{"formula": "PdAg₂Se", "sg": "Cmcm, #63", "xc": "r²SCAN", "cell volume V [Å³]": 296.9, "number of formula units Z": 4}
{"formula": "Ca3Al2Cr3O12", "sg": "Ia-3d", "xc": "r2SCAN+U", "conventional cell volume (160 atoms) [Å³]": 1802}
{"formula": "D022-TiGa₃", "xc": "PET-OMAD-S (machine-learned potential)", "unit-cell volume (8 atoms) [Å³]": 121.7}
{"formula": "SbF₃ (antimony trifluoride)", "sg": "Ama2, #40", "xc": "r2SCAN+D4", "unit-cell volume (Z = 4) [Å³]": 255.0}
{"formula": "RuPtNi4Si6", "sg": "Pmm2", "xc": "r²SCAN", "unit cell volume [Å³]": 146.5, "number of atoms in the cell": 12, "volume per atom [Å³]": 12.21}
{"formula": "Na₅Nd₃Bi₂O₁₀", "sg": "P1̄, #2", "xc": "r2SCAN+rVV10", "unit cell volume [Å³]": 605.2, "number of atoms in the cell": 40}
{"formula": "BaPtO₃ (barium platinate)", "sg": "C2/m, #12", "xc": "r²SCAN", "volume of the conventional unit cell (Z = 4) [Å³]": 308.8, "volume per atom [Å³]": 15.44}
{"formula": "Cr₆IrRh", "sg": "Pm3̄, #200", "xc": "r²SCAN", "volume of the conventional unit cell [Å³]": 97.07, "number of formula units Z": 1}